With DFT-r2SCAN, we obtain for ScCoPtIn [F-43m] a n(Sc 3d) per atom summed over filled states of 1.9, a centroid of the occupied Sc 3d PDOS (EF = 0) of -2.44 eV, a n(Co 3d) per atom summed over filled states of 7.8, a centroid of the occupied Co 3d PDOS (EF = 0) of -2.04 eV, a n(Pt 5d) per atom summed over filled states of 9.0 and a centroid of the occupied Pt 5d PDOS (EF = 0) of -3.71 eV.
Calculations on Li3CaVN3 [R-3, rhombohedral] with r2SCAN shifted to the HSE06 gap yield an ordinary index no at 589 nm (E ⊥ c) of 2.45 and a c-axis refractive index at 589 nm of 2.40.
Calculations on Cd3(BO3)(PO4) [Pna21] with DFT-r2SCAN yield a B–O nearest-neighbor distance of 1.38 Å, a P–O nearest-neighbor distance of 1.54 Å and a Cd–O nearest-neighbor distance of 2.20 Å.
With DFT-HSE06, we obtain for RaCoCm2S5 [I4/mcm] a calculated direct gap Eg^dir of 1.93 eV and a calculated fundamental gap including spin–orbit effects of 1.91 eV.